Simulation summary

| Formula | Symmetry | Case | Theory | Remark | Result |
|---|---|---|---|---|---|
| bixbyite scandium oxide | - | defect pair of N substituting for O and Zr substituting for Sc | HSE06 | - | binding energy (positive if they attract) (N_O(+2) + Zr_Sc(+1) → N_O–Zr_Sc(+3)) -0.66 eV; binding energy (positive if they attract) (N_O(+1) + Zr_Sc(+1) → N_O–Zr_Sc(+2)) -0.21 eV; binding energy (positive if they attract) (N_O(0) + Zr_Sc(+1) → N_O–Zr_Sc(+1)) 0.09 eV; binding energy (positive if they attract) (N_O(-1) + Zr_Sc(+1) → N_O–Zr_Sc(0)) 0.63 eV; binding energy (positive if they attract) (N_O(-1) + Zr_Sc(-1) → N_O–Zr_Sc(-2)) 0.11 eV |
| 4H-silicon carbide | - | defect pair of Cl substituting for C and Ti substituting for Si | HSE06 | - | binding energy (positive if they attract) (Cl_C(+3) + Ti_Si(0) → Cl_C–Ti_Si(+3)) 1.16 eV; binding energy (positive if they attract) (Cl_C(+2) + Ti_Si(0) → Cl_C–Ti_Si(+2)) 1.39 eV; binding energy (positive if they attract) (Cl_C(+1) + Ti_Si(0) → Cl_C–Ti_Si(+1)) 1.36 eV; binding energy (positive if they attract) (Cl_C(0) + Ti_Si(0) → Cl_C–Ti_Si(0)) 1.21 eV; binding energy (positive if they attract) (Cl_C(-1) + Ti_Si(0) → Cl_C–Ti_Si(-1)) 1.05 eV |
| monoclinic ZrO2 | P21/c | Ca on Zr's site next to Sc on Zr's site | HSE06 | the host may rearrange around Ca_Zr–Sc_Zr(0); the host may rearrange around Ca_Zr(0); the host may rearrange around Sc_Zr(+1) | binding energy (positive if they attract) (Fermi level at the host's own trapped hole's level) 0.68 eV |
| Si₂N₂O (disilicon dinitride oxide) | Cmc2₁, no. 36 | defect pair of B substituting for Si and an O antisite on the N site | PBE0 | - | binding energy (positive if they attract) (B_Si(0) + O_N(+1) → B_Si–O_N(+1)) 0.95 eV; binding energy (positive if they attract) (B_Si(-1) + O_N(+1) → B_Si–O_N(0)) 2.01 eV; binding energy (positive if they attract) (B_Si(-1) + O_N(-1) → B_Si–O_N(-2)) -0.32 eV |
| hexagonal lanthanum oxide | - | defect pair of Al substituting for La and Zr substituting for La | r2SCAN | the host may rearrange around Al_La–Zr_La(+2) | binding energy (positive if they attract) (Al_La(+1) + Zr_La(+1) → Al_La–Zr_La(+2)) 0.06 eV |
| HfZrO₄ (HZO) | Pc, no. 7 | defect pair of W substituting for Hf and a missing Hf atom, an ordered alloy | HSE06 | some electrons of W_Hf–v_Hf(-7) may be the host's own; W_Hf–v_Hf(-7) may not be converged; W_Hf–v_Hf can rearrange into a lower defect; some electrons of W_Hf(-6) may be the host's own; W_Hf(-6) may not be converged; the host may rearrange around W_Hf(-6); v_Hf can rearrange into a lower defect; a level of W_Hf–v_Hf may be missing | binding energy (positive if they attract) (Fermi level at the conduction band's bottom) -1.35 eV |
| wurtzite gallium nitride | - | defect pair of In substituting for Ga and O substituting for N | HSE06 | - | binding energy (positive if they attract) (Fermi level at the valence band's top) 0.13 eV; binding energy (positive if they attract) (Fermi level at mid-gap) 0.13 eV; binding energy (positive if they attract) (Fermi level at the conduction band's bottom) 0.13 eV; binding energy (positive if they attract) (between neutral defects) 0.13 eV |
| sapphire (alumina) | - | defect pair of Zn substituting for Al and a missing Al atom | HSE06 | Zn_Al–v_Al(-4) may not be converged; Zn_Al–v_Al can rearrange into a lower defect; v_Al can rearrange into a lower defect | binding energy (positive if they attract) (Fermi level at mid-gap) -1.08 eV; binding energy (positive if they attract) (Fermi level at the conduction band's bottom) -1.08 eV |
| C (carbon) | Fd3̄m, no. 227 | defect pair of a substitutional Si atom and an interstitial H atom | HSE06 | - | binding energy (positive if they attract) (Fermi level at the valence band's top) 0.21 eV; binding energy (positive if they attract) (Fermi level at the conduction band's bottom) -0.01 eV |
| HfO₂ (hafnium oxide) | Pca2₁, no. 29 | defect pair of Si substituting for Hf and Sr substituting for Hf | r2SCAN | the host may rearrange around Si_Hf–Sr_Hf(0) | binding energy (positive if they attract) (Si_Hf(0) + Sr_Hf(0) → Si_Hf–Sr_Hf(0)) 1.74 eV |
| rutile germanium dioxide | P4₂/mnm, no. 136 | defect pair of F substituting for O and Sb substituting for Ge | PBE0 | - | binding energy (positive if they attract) (F_O(+1) + Sb_Ge(+1) → F_O–Sb_Ge(+2)) -0.77 eV |
| diamond cubic silicon | Fd3̄m, no. 227 | defect pair of a substitutional Au atom and an interstitial vanadium atom | HSE06 | - | binding energy (positive if they attract) (Au_Si(0) + V_i(+2) → Au_Si–V_i(+2)) 0.97 eV; binding energy (positive if they attract) (Au_Si(0) + V_i(+1) → Au_Si–V_i(+1)) 1.31 eV; binding energy (positive if they attract) (Au_Si(-1) + V_i(+1) → Au_Si–V_i(0)) 1.69 eV; binding energy (positive if they attract) (Au_Si(-1) + V_i(0) → Au_Si–V_i(-1)) 1.95 eV |
| romarchite (tin monoxide) | - | defect pair of Na substituting for Sn and a missing O atom | HSE06 | - | binding energy (positive if they attract) (Na_Sn(-1) + v_O(+2) → Na_Sn–v_O(+1)) 0.60 eV |
| cassiterite (tin dioxide) | - | defect pair of F substituting for O and a missing O atom | r2SCAN | - | binding energy (positive if they attract) (F_O(+1) + v_O(+2) → F_O–v_O(+3)) -0.54 eV; binding energy (positive if they attract) (F_O(+1) + v_O(0) → F_O–v_O(+1)) 0.31 eV |
| beta-silicon nitride | - | defect pair of B substituting for Si and an interstitial H atom | PBE0 | - | binding energy (positive if they attract) (B_Si(-1) + H_i(+1) → B_Si–H_i(0)) 1.21 eV; binding energy (positive if they attract) (B_Si(-1) + H_i(-1) → B_Si–H_i(-2)) -0.37 eV |
| cubic yttrium oxide | - | defect pair of N substituting for O and a missing O atom | HSE06 | - | binding energy (positive if they attract) (N_O(+2) + v_O(+2) → N_O–v_O(+4)) -0.51 eV; binding energy (positive if they attract) (N_O(0) + v_O(+2) → N_O–v_O(+2)) 0.17 eV; binding energy (positive if they attract) (N_O(-1) + v_O(+2) → N_O–v_O(+1)) 0.93 eV; binding energy (positive if they attract) (N_O(-1) + v_O(+1) → N_O–v_O(0)) 0.45 eV; binding energy (positive if they attract) (N_O(-1) + v_O(0) → N_O–v_O(-1)) 0.09 eV; binding energy (positive if they attract) (N_O(-1) + v_O(-1) → N_O–v_O(-2)) -0.13 eV |
| β-gallium oxide | - | defect pair of C substituting for O and Li substituting for Ga | PBE0 | C_O–Li_Ga(+4) has rearranged away from the named sites | binding energy (positive if they attract) (C_O(+4) + Li_Ga(0) → C_O–Li_Ga(+4)) 7.11 eV |
| zinc-blende gallium arsenide | F4̄3m, no. 216 | defect pair of B substituting for Ga and O substituting for As | HSE06 | B_Ga–O_As(-3) has rearranged away from the named sites; the host may rearrange around O_As(-1) | binding energy (positive if they attract) (B_Ga(0) + O_As(-1) + 2 e⁻ → B_Ga–O_As(-3)) 1.08 eV |
| alpha-quartz silica | - | defect pair of Ge substituting for Si and N substituting for O | r2SCAN | - | binding energy (positive if they attract) (Ge_Si(0) + N_O(0) → Ge_Si–N_O(0)) 0.32 eV |
| InGaZnO₄ (IGZO) | P2/m, no. 10 | defect pair of Hf substituting for In and a missing Ga atom, an ordered alloy | HSE06 | Hf_In–v_Ga can rearrange into a lower defect; v_Ga(-2) can rearrange into a lower defect; v_Ga can rearrange into a lower defect | binding energy (positive if they attract) (Hf_In(+1) + v_Ga(-2) → Hf_In–v_Ga(-1)) 0.90 eV |
| hafnon (hafnium silicate) | - | defect pair of P substituting for Si and a missing Hf atom | r2SCAN | the host may rearrange around P_Si–v_Hf(+2); P_Si–v_Hf can rearrange into a lower defect; the host may rearrange around v_Hf(+1) | binding energy (positive if they attract) (P_Si(+1) + v_Hf(+1) → P_Si–v_Hf(+2)) 0.34 eV |
| 2H-aluminum nitride | - | defect pair of Ge substituting for Al and Ge substituting for Al | HSE06 | - | binding energy (positive if they attract) (Fermi level at the valence band's top) -0.57 eV; binding energy (positive if they attract) (Fermi level at mid-gap) -0.57 eV; binding energy (positive if they attract) (between neutral defects) 1.65 eV |
| zinc-blende indium phosphide | - | defect pair of N substituting for P and a missing In atom | HSE06 | N_P–v_In(+1) can rearrange into a lower defect; the host may rearrange around N_P–v_In(+1); N_P–v_In can rearrange into a lower defect; v_In(0) can rearrange into a lower defect; the host may rearrange around v_In(0); v_In can rearrange into a lower defect | binding energy (positive if they attract) (N_P(0) + v_In(0) + h⁺ → N_P–v_In(+1)) 1.23 eV |
| 2H-tungsten diselenide | - | defect pair of O substituting for Se and Re substituting for W | HSE06 | the donor level of Re_W is probably too deep | binding energy (positive if they attract) (Fermi level at the valence band's top) -0.28 eV; binding energy (positive if they attract) (Fermi level at mid-gap) -0.28 eV; binding energy (positive if they attract) (Fermi level at the conduction band's bottom) -0.15 eV; binding energy (positive if they attract) (between neutral defects) -0.13 eV |